| Compound | Symmetry | System | Functional | Remark | Result |
|---|---|---|---|---|---|
| AuSnSb2 | Cmmm | - | HISS | - | density of states within about 0.2 eV of the Fermi level 0.395 states/eV per atom; mean Fermi velocity 10.23 10⁵ m/s |
| CoGe2 | C2/m, No. 12 | - | SG4 | - | density of states within about 0.2 eV of the Fermi level 0.454 states/eV per atom |
| Ta3Mo5 | Fmmm | - | r²SCAN+SOC | - | density of states within about 0.2 eV of the Fermi level 0.492 states/eV per atom |
| Sr2ZrPt3Sb4 | P-4m2, No. 115 | biaxial ε_∥ = -2.4%, (001) plane | DFT-r2SCAN | - | density of states within about 0.2 eV of the Fermi level 0.441 states/eV per atom; mean in-plane stress, positive in tension -2.518 GPa |
| BaAu2Ga | R-3m, No. 166 | lattice parameters set to BaCu2Ga values | DFT-r2SCAN | - | density of states within about 0.2 eV of the Fermi level 0.441 states/eV per atom; mean Fermi velocity 7.464 10⁵ m/s; Drude plasma energy (mean over directions) 6.036 eV; Drude plasma energy (in the basal plane) 7.089 eV; resistivity times mean free path, ρλ (mean over directions) 12.43 10⁻¹⁶ Ω m²; resistivity times mean free path, ρλ (in the basal plane) 9.366 10⁻¹⁶ Ω m² |
| Au2In4Pb | I4mm | - | DFT-r2SCAN | - | density of states within about 0.2 eV of the Fermi level 0.435 states/eV per atom |
| Ca2LaSc | P4mm, No. 99 | - | DFT (LDA) | - | density of states within about 0.2 eV of the Fermi level 1.193 states/eV per atom |
| Ir3AgCu4 | Cm | - | DFT-r2SCAN | - | density of states within about 0.2 eV of the Fermi level 1.014 states/eV per atom |
| TaAu5 | P4/mmm, No. 123 | (110) facet, film 4.1 angstroms in thickness | DFT-r2SCAN | - | density of states within about 0.2 eV of the Fermi level 0.513 states/eV per atom |
| Nb5Mo4Fe | P4/mmm | - | AM05 | - | density of states within about 0.2 eV of the Fermi level 0.678 states/eV per atom; spin polarisation near the Fermi level 7.80 %; largest spin moment on one atom 1.069 μB |
| Ta2Nb2VC5 | R3m, No. 160 | - | rMS-RPBEl | - | density of states within about 0.2 eV of the Fermi level 0.378 states/eV per atom |
| Y2RuZn2 | I4/mmm, No. 139 | lattice parameters set to Sc2RuZn2 values | AM05 | - | density of states within about 0.2 eV of the Fermi level 0.411 states/eV per atom |
| CuPtF6 | R-3, No. 148 | uniaxial strain ∥ [0001]: +2%, transverse dimensions constant | DFT-PBEsol | - | density of states within about 0.2 eV of the Fermi level 0.684 states/eV per atom; spin polarisation near the Fermi level -99.81 %; largest spin moment on one atom 0.656 μB; energy relative to the unstrained cell 1.366 meV/atom; uniaxial stress, positive in tension 1.752 GPa |
| Pt2Al3 | P-3m1, No. 164 | under +0.75% shear between [0001] and [1-100] | DFT-r2SCAN | - | density of states within about 0.2 eV of the Fermi level 0.165 states/eV per atom; energy relative to the unstrained cell 0.240 meV/atom; shear stress 0.652 GPa |
| Au6Cu7 | R-3m | (10-11) surface, 12.6 Å film | DFT-r2SCAN | doubtful | density of states within about 0.2 eV of the Fermi level 0.321 states/eV per atom |
| YVIr2Al | I-4m2, No. 119 | - | DFT-HSE06 | - | density of states within about 0.2 eV of the Fermi level 0.900 states/eV per atom |
| CoPtO3 | Cmmm, No. 65 | - | TPSS | - | density of states within about 0.2 eV of the Fermi level 0.344 states/eV per atom; spin polarisation near the Fermi level -67.99 %; largest spin moment on one atom 2.541 μB |
| FePd6Ni2 | Fmmm | +2.4% biaxial strain in the (001) plane, other dimensions held | BEEF-vdW | - | density of states within about 0.2 eV of the Fermi level 0.907 states/eV per atom; spin polarisation near the Fermi level -62.46 %; largest spin moment on one atom 3.210 μB |
| Ti4PtCu | P4/mmm, No. 123 | lattice parameters set to Ti4PtAg values | DFT (LDA) | - | density of states within about 0.2 eV of the Fermi level 0.757 states/eV per atom |
| Nb6Mg3Ag | Amm2, No. 38 | lattice parameters set to Nb6AgHg3 values | vdW-DF2 | - | density of states within about 0.2 eV of the Fermi level 0.732 states/eV per atom |
| PtNiAl2 | Cm | - | DFT-r2SCAN | - | density of states within about 0.2 eV of the Fermi level 0.210 states/eV per atom; mean Fermi velocity 6.916 10⁵ m/s; Drude plasma energy (mean over directions) 4.782 eV; resistivity times mean free path, ρλ (mean over directions) 17.20 10⁻¹⁶ Ω m² |
| TaV2N | C2/m, No. 12 | (010) facet, film 8.7 angstroms in thickness | DFT-r2SCAN | - | density of states within about 0.2 eV of the Fermi level 0.661 states/eV per atom |
| CaLa2Ag6 | P6/mmm | -1.6% uniaxial strain along [11-20] | DFT-HSE06 | - | density of states within about 0.2 eV of the Fermi level 0.606 states/eV per atom; energy relative to the unstrained cell 0.310 meV/atom; uniaxial stress, positive in tension -0.426 GPa |
| Dy2BiO2 | I4/mmm | at 10 GPa | WC | - | density of states within about 0.2 eV of the Fermi level 5.179 states/eV per atom; spin polarisation near the Fermi level -97.73 %; largest spin moment on one atom 4.837 μB |